DFT results

[r2SCAN] SbO(PO₄) [C2/c]: vibrational entropy (50 K) = 5.6 J/(mol K), vibrational entropy (100 K) = 23.8 J/(mol K), vibrational entropy (200 K) = 67.2 J/(mol K), vibrational entropy (298 K) = 106.4 J/(mol K), vibrational entropy (600 K) = 199.5 J/(mol K), vibrational entropy (1000 K) = 280.7 J/(mol K)
[r2SCAN] CaZnSi₂N₄ [I-4]: vibrational entropy (50 K) = 5.6 J/(mol K), vibrational entropy (100 K) = 25.6 J/(mol K), vibrational entropy (200 K) = 72.8 J/(mol K), vibrational entropy (298 K) = 117.6 J/(mol K), vibrational entropy (600 K) = 225.6 J/(mol K), vibrational entropy (1000 K) = 319.2 J/(mol K)
[r2SCAN+rVV10] BaAu₂SiSe₃S [P1]: vibrational entropy (50 K) = 69.6 J/(mol K), vibrational entropy (100 K) = 147.2 J/(mol K), vibrational entropy (200 K) = 254.4 J/(mol K), vibrational entropy (298 K) = 325.6 J/(mol K), vibrational entropy (600 K) = 460.0 J/(mol K), vibrational entropy (1000 K) = 560.8 J/(mol K)
[r2SCAN] ν-DyBO₃: vibrational entropy (50 K) = 6.0 J/(mol K), vibrational entropy (100 K) = 22.0 J/(mol K), vibrational entropy (200 K) = 56.5 J/(mol K), vibrational entropy (298 K) = 85.5 J/(mol K), vibrational entropy (600 K) = 151.5 J/(mol K), vibrational entropy (1000 K) = 209.0 J/(mol K)
[r2SCAN+U] LaTi₃O₇ [P2₁/m]: vibrational entropy (50 K) = 12 J/(mol K), vibrational entropy (100 K) = 46 J/(mol K), vibrational entropy (200 K) = 130 J/(mol K), vibrational entropy (298 K) = 206 J/(mol K), vibrational entropy (600 K) = 371 J/(mol K), vibrational entropy (1000 K) = 505 J/(mol K)
[r2SCAN] MgRh₆As₄ [P-6m2]: vibrational entropy (50 K) = 34 J/(mol K), vibrational entropy (100 K) = 121 J/(mol K), vibrational entropy (200 K) = 268 J/(mol K), vibrational entropy (298 K) = 370 J/(mol K), vibrational entropy (600 K) = 556 J/(mol K), vibrational entropy (1000 K) = 694 J/(mol K)
[r2SCAN] painite (CaAl₉ZrO₁₅(BO₃)): vibrational entropy (50 K) = 9 J/(mol K), vibrational entropy (100 K) = 48 J/(mol K), vibrational entropy (200 K) = 192 J/(mol K), vibrational entropy (298 K) = 354 J/(mol K), vibrational entropy (600 K) = 759 J/(mol K), vibrational entropy (1000 K) = 1113 J/(mol K)
[r2SCAN] Dy₂SnS₅ [Pbam]: vibrational entropy (50 K) = 24.0 J/(mol K), vibrational entropy (100 K) = 78.4 J/(mol K), vibrational entropy (200 K) = 176.0 J/(mol K), vibrational entropy (298 K) = 246.4 J/(mol K), vibrational entropy (600 K) = 379.2 J/(mol K), vibrational entropy (1000 K) = 480.0 J/(mol K)
[r2SCAN+rVV10] HgGeTe [P3m1]: vibrational entropy (50 K) = 36.3 J/(mol K), vibrational entropy (100 K) = 75.9 J/(mol K), vibrational entropy (200 K) = 124.2 J/(mol K), vibrational entropy (298 K) = 153.3 J/(mol K), vibrational entropy (600 K) = 205.2 J/(mol K), vibrational entropy (1000 K) = 243.3 J/(mol K)
[r2SCAN+U] MgMn(CO₃)₂ [R-3]: vibrational entropy (50 K) = 5 J/(mol K), vibrational entropy (100 K) = 30 J/(mol K), vibrational entropy (200 K) = 92 J/(mol K), vibrational entropy (298 K) = 147 J/(mol K), vibrational entropy (600 K) = 273 J/(mol K), vibrational entropy (1000 K) = 384 J/(mol K)
[r2SCAN+rVV10] Ca₅Sb₃ [P6₃/mcm]: vibrational entropy (50 K) = 40.8 J/(mol K), vibrational entropy (100 K) = 120.0 J/(mol K), vibrational entropy (200 K) = 236.0 J/(mol K), vibrational entropy (298 K) = 311.2 J/(mol K), vibrational entropy (600 K) = 448.0 J/(mol K), vibrational entropy (1000 K) = 548.8 J/(mol K)
[r2SCAN+rVV10] Cs2NaHoCl6 [Fm-3m]: vibrational entropy (50 K) = 91 J/(mol K), vibrational entropy (100 K) = 200 J/(mol K), vibrational entropy (200 K) = 346 J/(mol K), vibrational entropy (298 K) = 440 J/(mol K), vibrational entropy (600 K) = 610 J/(mol K), vibrational entropy (1000 K) = 737 J/(mol K)
[r2SCAN] alpha-cristobalite BeF₂: vibrational entropy (50 K) = 5.4 J/(mol K), vibrational entropy (100 K) = 15.3 J/(mol K), vibrational entropy (200 K) = 35.4 J/(mol K), vibrational entropy (298 K) = 52.8 J/(mol K), vibrational entropy (600 K) = 93.6 J/(mol K), vibrational entropy (1000 K) = 128.7 J/(mol K); vs expt.: BeF2 (phase not stated): standard entropy 53.4 J/(mol K) (298 K)
[r2SCAN] kesterite Ag₂ZnSiSe₄: vibrational entropy (50 K) = 62.4 J/(mol K), vibrational entropy (100 K) = 137.6 J/(mol K), vibrational entropy (200 K) = 246.4 J/(mol K), vibrational entropy (298 K) = 318.4 J/(mol K), vibrational entropy (600 K) = 452.8 J/(mol K), vibrational entropy (1000 K) = 553.6 J/(mol K)
[r2SCAN] CsGaTiO₄ [Cm]: vibrational entropy (50 K) = 32.2 J/(mol K), vibrational entropy (100 K) = 72.8 J/(mol K), vibrational entropy (200 K) = 138.6 J/(mol K), vibrational entropy (298 K) = 188.3 J/(mol K), vibrational entropy (600 K) = 293.3 J/(mol K), vibrational entropy (1000 K) = 378.0 J/(mol K)
[r2SCAN+U] BaCoV₂O₈ [P-3]: vibrational entropy (50 K) = 20 J/(mol K), vibrational entropy (100 K) = 66 J/(mol K), vibrational entropy (200 K) = 158 J/(mol K), vibrational entropy (298 K) = 236 J/(mol K), vibrational entropy (600 K) = 410 J/(mol K), vibrational entropy (1000 K) = 553 J/(mol K)
[r2SCAN] ordered Cr₃Ga₀.₅Al₀.₅ [Pm-3]: vibrational entropy (50 K) = 6.0 J/(mol K), vibrational entropy (100 K) = 29.6 J/(mol K), vibrational entropy (200 K) = 78.4 J/(mol K), vibrational entropy (298 K) = 113.6 J/(mol K), vibrational entropy (600 K) = 180.4 J/(mol K), vibrational entropy (1000 K) = 230.4 J/(mol K)
[r2SCAN] RbY₂CuS₄ [Cmcm]: vibrational entropy (50 K) = 27.2 J/(mol K), vibrational entropy (100 K) = 88.0 J/(mol K), vibrational entropy (200 K) = 190.4 J/(mol K), vibrational entropy (298 K) = 262.4 J/(mol K), vibrational entropy (600 K) = 396.0 J/(mol K), vibrational entropy (1000 K) = 496.8 J/(mol K)
[r2SCAN+rVV10] BaV₂F₁₂ [C2]: vibrational entropy (50 K) = 50 J/(mol K), vibrational entropy (100 K) = 130 J/(mol K), vibrational entropy (200 K) = 273 J/(mol K), vibrational entropy (298 K) = 382 J/(mol K), vibrational entropy (600 K) = 612 J/(mol K), vibrational entropy (1000 K) = 796 J/(mol K)
[r2SCAN] KLi2BO3 [Pnma]: vibrational entropy (50 K) = 12.6 J/(mol K), vibrational entropy (100 K) = 37.8 J/(mol K), vibrational entropy (200 K) = 87.5 J/(mol K), vibrational entropy (298 K) = 129.5 J/(mol K), vibrational entropy (600 K) = 224.7 J/(mol K), vibrational entropy (1000 K) = 305.9 J/(mol K)
[r2SCAN] MoN [P6₃/mmc]: vibrational entropy (50 K) = 1.0 J/(mol K), vibrational entropy (100 K) = 6.6 J/(mol K), vibrational entropy (200 K) = 21.2 J/(mol K), vibrational entropy (298 K) = 34.6 J/(mol K), vibrational entropy (600 K) = 64.4 J/(mol K), vibrational entropy (1000 K) = 88.8 J/(mol K)
[r2SCAN] Ta₅As₄ [I4/m]: vibrational entropy (50 K) = 24.3 J/(mol K), vibrational entropy (100 K) = 94.5 J/(mol K), vibrational entropy (200 K) = 215.1 J/(mol K), vibrational entropy (298 K) = 297.0 J/(mol K), vibrational entropy (600 K) = 449.1 J/(mol K), vibrational entropy (1000 K) = 563.4 J/(mol K)
[r2SCAN] LiErW₂O₈ [P2/c]: vibrational entropy (50 K) = 23 J/(mol K), vibrational entropy (100 K) = 68 J/(mol K), vibrational entropy (200 K) = 162 J/(mol K), vibrational entropy (298 K) = 241 J/(mol K), vibrational entropy (600 K) = 416 J/(mol K), vibrational entropy (1000 K) = 560 J/(mol K)
[r2SCAN+U] CaCr₂O₄ [Pmmn]: vibrational entropy (50 K) = 2.8 J/(mol K), vibrational entropy (100 K) = 16.8 J/(mol K), vibrational entropy (200 K) = 61.6 J/(mol K), vibrational entropy (298 K) = 106.4 J/(mol K), vibrational entropy (600 K) = 209.3 J/(mol K), vibrational entropy (1000 K) = 294.0 J/(mol K); vs expt.: CaCr2O4 (orthorhombic): standard entropy 121 J/(mol K)
[r2SCAN+rVV10] tetragonal TlSe [I4/mcm]: vibrational entropy (50 K) = 27.6 J/(mol K), vibrational entropy (100 K) = 53.4 J/(mol K), vibrational entropy (200 K) = 85.0 J/(mol K), vibrational entropy (298 K) = 104.2 J/(mol K), vibrational entropy (600 K) = 138.8 J/(mol K), vibrational entropy (1000 K) = 164.2 J/(mol K); vs expt.: standard entropy 102.9 J/(mol K) (tetragonal, 298 K)
[r2SCAN+rVV10] CdAlCl₄ [P-1]: vibrational entropy (50 K) = 43.2 J/(mol K), vibrational entropy (100 K) = 96.0 J/(mol K), vibrational entropy (200 K) = 172.2 J/(mol K), vibrational entropy (298 K) = 223.8 J/(mol K), vibrational entropy (600 K) = 322.8 J/(mol K), vibrational entropy (1000 K) = 397.8 J/(mol K)
[r2SCAN] marcasite-type NiSe₂ [Pnnm]: vibrational entropy (50 K) = 8.1 J/(mol K), vibrational entropy (100 K) = 32.1 J/(mol K), vibrational entropy (200 K) = 72.9 J/(mol K), vibrational entropy (298 K) = 100.5 J/(mol K), vibrational entropy (600 K) = 151.5 J/(mol K), vibrational entropy (1000 K) = 189.3 J/(mol K); vs expt.: NiSe2 (Pa-3): standard entropy 24.74 cal/(mol K) (298 K)
[r2SCAN+U] CuCr(PO₄)₂ [P2₁/m]: vibrational entropy (50 K) = 6 J/(mol K), vibrational entropy (100 K) = 32 J/(mol K), vibrational entropy (200 K) = 106 J/(mol K), vibrational entropy (298 K) = 174 J/(mol K), vibrational entropy (600 K) = 336 J/(mol K), vibrational entropy (1000 K) = 475 J/(mol K)
[r2SCAN+rVV10] RbGdS₂ [R-3m]: vibrational entropy (50 K) = 18.4 J/(mol K), vibrational entropy (100 K) = 53.2 J/(mol K), vibrational entropy (200 K) = 107.6 J/(mol K), vibrational entropy (298 K) = 144.4 J/(mol K), vibrational entropy (600 K) = 212.0 J/(mol K), vibrational entropy (1000 K) = 262.4 J/(mol K)
[r2SCAN+rVV10] CH₄N₃Rb [Pnma]: vibrational entropy (50 K) = 18.0 J/(mol K), vibrational entropy (100 K) = 48.6 J/(mol K), vibrational entropy (200 K) = 94.5 J/(mol K), vibrational entropy (298 K) = 130.5 J/(mol K), vibrational entropy (600 K) = 216.9 J/(mol K), vibrational entropy (1000 K) = 300.6 J/(mol K)
[r2SCAN] CdZnS2 [Cm]: vibrational entropy (50 K) = 19.2 J/(mol K), vibrational entropy (100 K) = 48.0 J/(mol K), vibrational entropy (200 K) = 97.2 J/(mol K), vibrational entropy (298 K) = 132.0 J/(mol K), vibrational entropy (600 K) = 198.4 J/(mol K), vibrational entropy (1000 K) = 248.8 J/(mol K)
[r2SCAN+rVV10] MgGa₂S₄ [R-3m]: vibrational entropy (50 K) = 15.4 J/(mol K), vibrational entropy (100 K) = 53.2 J/(mol K), vibrational entropy (200 K) = 128.8 J/(mol K), vibrational entropy (298 K) = 186.9 J/(mol K), vibrational entropy (600 K) = 301.0 J/(mol K), vibrational entropy (1000 K) = 388.5 J/(mol K)